{"formula": "Cd₂SePo", "sg": "No. 122", "xc": "r2SCAN", "cell volume [Å³]": 532.9, "number of formula units Z": 4}
{"formula": "lutetium yttrium chloride LuYCl₆", "sg": "No. 5", "xc": "r2SCAN+rVV10", "volume of the unit cell [Å³]": 465.4, "number of formula units Z": 2, "volume per atom [Å³]": 29.09}
{"formula": "ordered Ba₂Si₀.₅Ge₀.₅", "sg": "No. 166", "xc": "r2SCAN", "cell volume (hexagonal axes) [Å³]": 770.0, "number of atoms in the cell": 18}
{"formula": "Ag2HgSiSe4", "sg": "I-42m", "xc": "PET-OMAD-S (machine-learned potential)", "unit cell volume [Å³]": 401.7, "number of formula units Z": 2}
{"formula": "BaPt₃ intermetallic", "sg": "No. 166", "xc": "PBEsol", "volume of the unit cell (hexagonal axes, 12 atoms) [Å³]": 288.4, "volume per atom [Å³]": 24.04}
{"formula": "Ta3Cu", "sg": "Cmmm", "xc": "r2SCAN", "unit cell volume [Å³]": 132.4, "number of atoms in the cell": 8}
{"formula": "hafnium titanium vanadium oxide HfTi₂VO₈", "sg": "No. 6", "xc": "PBEsol", "unit cell volume [Å³]": 128.8, "number of formula units Z": 1, "volume per atom [Å³]": 10.73}
{"formula": "LaZr₂Ir₂ intermetallic", "sg": "No. 139", "xc": "r2SCAN", "unit cell volume (Z = 2) [Å³]": 228.6, "volume per atom [Å³]": 22.86}
{"formula": "Y₃IrPt₂Zn₃ intermetallic", "sg": "No. 189", "xc": "r2SCAN", "volume of the unit cell [Å³]": 174.3, "number of formula units Z": 1, "volume per atom [Å³]": 19.37}
{"formula": "Os₂VAl intermetallic", "sg": "No. 123", "xc": "r2SCAN", "volume of the unit cell [Å³]": 53.96, "number of formula units Z": 1}
{"formula": "VNbC2", "sg": "Imma", "xc": "PBE", "unit-cell volume [Å³]": 326.9, "number of formula units Z": 8}
{"formula": "potassium technetium hydride K₃TcH₈", "sg": "No. 121", "xc": "r2SCAN", "unit cell volume [Å³]": 313.4, "number of atoms in the cell": 24, "volume per atom [Å³]": 13.06}
{"formula": "Y6In3O2", "sg": "I4/mmm", "xc": "PBEsol", "unit cell volume (Z = 2) [Å³]": 523.5, "volume per atom [Å³]": 23.80}
{"formula": "zirconium nitride Zr₂₆N₂₇", "sg": "No. 225", "xc": "r2SCAN", "unit cell volume (Z = 4) [Å³]": 2591, "volume per atom [Å³]": 12.22}
{"formula": "zinc-blende ZnS", "sg": "No. 216", "xc": "PET-MAD (a learned potential that was trained on r2SCAN), at its own relaxed structure and not DFT's", "volume of the unit cell [Å³]": 156.6, "number of atoms in the cell": 8}
{"formula": "nickel silver tin antimonide Ni₃AgSn₂Sb", "sg": "No. 8", "xc": "r2SCAN+rVV10", "volume of the conventional unit cell [Å³]": 238.0, "number of atoms in the cell": 14}